titanium manganese aluminum germanide (TiMn<sub>3</sub>Al<sub>2</sub>Ge<sub>2</sub>) [P-4m2, #115] was studied in r2SCAN meta-GGA, where its cell volume (Z = 1) equals 115.7 Å³.
intermetallic Ho<sub>5</sub>Pd<sub>2</sub>Bi [I4/mcm, #140] was studied in r2SCAN meta-GGA, where its unit-cell volume equals 816.6 Å³, its number of atoms in the cell equals 32 and its volume per atom equals 25.52 Å³.
Within HSEsol, GdGa15As16 [I-43m] is found to have a unit-cell volume (64 atoms) of 1470 Å³.
HfV2N [P4/nmm] was studied in DFT (PBEsol), where its cell volume (Z = 2) equals 100.0 Å³.
Ni3Sn2Sb [Cmcm] was studied in r2SCAN meta-GGA, where its volume of the conventional unit cell (Z = 4) equals 407.5 Å³ and its volume per atom equals 16.98 Å³.
intermetallic Sc<sub>8</sub>Zr<sub>2</sub>ZnIn [I4/mmm, #139] was studied in r2SCAN meta-GGA, where its volume of the conventional unit cell equals 556.3 Å³ and its number of formula units Z equals 2.
Within DFT (PBEsol), lead tin zirconium oxide (Pb<sub>2</sub>SnZr<sub>3</sub>O<sub>9</sub>) [P4/mmm, #123] is found to have a volume of the unit cell (Z = 1) of 212.7 Å³.
titanium (Ti) [Fm-3m, #225] was studied in r2SCAN meta-GGA, where its unit cell volume (4 atoms) equals 69.44 Å³.
Within r2SCAN+rVV10, strontium selenogallate (SrGa<sub>2</sub>Se<sub>4</sub>) [Cccm, #66] is found to have a unit-cell volume of 743.1 Å³, a number of formula units Z of 4 and a volume per atom of 26.54 Å³.
Within MS2, sodium indium selenide (NaInSe<sub>2</sub>) [R-3m, #166] is found to have a unit cell volume (hexagonal axes, 12 atoms) of 285.8 Å³.
scandium tin oxide (ScSnO) [P4/nmm, #129] was studied in r2SCAN meta-GGA, where its volume of the unit cell equals 105.1 Å³ and its number of formula units Z equals 2.
Within SCAN, Y<sub>3</sub>CuSi<sub>2</sub>Al<sub>3</sub> [P-62m, #189] is found to have a conventional cell volume (Z = 1) of 171.6 Å³ and a volume per atom of 19.06 Å³.
PS<sub>2</sub> [P-3m1, #164] was studied in PBEsol+D3(BJ), where its volume of the conventional unit cell (3 atoms) equals 48.93 Å³.
Within DFT (PBEsol), RbAsF4 [C2] is found to have a unit cell volume (12 atoms) of 227.2 Å³.
Within r2SCAN meta-GGA, intermetallic Y<sub>3</sub>CoZn [C2/m, #12] is found to have a unit cell volume (20 atoms) of 484.0 Å³.
copper scandium indium chloride (CuScIn<sub>2</sub>Cl<sub>6</sub>) [Fm-3m, #225] was studied in r2SCAN meta-GGA, where its unit cell volume equals 990.0 Å³ and its number of formula units Z equals 4.
Within TM, TiSi2O6 [P-31m] is found to have a unit cell volume of 78.34 Å³ and a number of atoms in the cell of 9.
Sc<sub>9</sub>B<sub>3</sub>InSn<sub>2</sub> [P-3m1, #164] was studied in SevenNet-0 (machine-learned potential), where its unit cell volume (15 atoms) equals 306.4 Å³ and its volume per atom equals 20.43 Å³.
hafnium aluminum arsenide (Hf<sub>6</sub>AlAs<sub>2</sub>) [P-62m, #189] was studied in DFT (PBEsol), where its cell volume equals 171.3 Å³ and its number of atoms in the cell equals 9.
intermetallic CaPb<sub>2</sub> [P6<sub>3</sub>/mmc, #194] was studied in rSCAN, where its cell volume V equals 194.5 Å³ and its number of atoms in the cell equals 6.
Within DFT-LDA, Al<sub>2</sub>BPAs<sub>2</sub> [P3m1, #156] is found to have a volume of the conventional unit cell of 112.1 Å³, a number of formula units Z of 1 and a volume per atom of 18.68 Å³.
Within r2SCAN+rVV10, BaAg2Te2 [P-3m1] is found to have a volume of the unit cell of 153.8 Å³ and a number of formula units Z of 1.
silver copper sulfide (Ag<sub>3</sub>CuS<sub>2</sub>) [I4<sub>1</sub>/amd, #141] was studied in BLYP (remark: it relaxed far from the starting structure), where its unit cell volume equals 1118 Å³ and its number of formula units Z equals 8.
Within r2SCAN meta-GGA, La<sub>3</sub>ThO<sub>6</sub>I [C2/m, #12] is found to have a cell volume (Z = 8) of 1820 Å³ and a volume per atom of 20.68 Å³.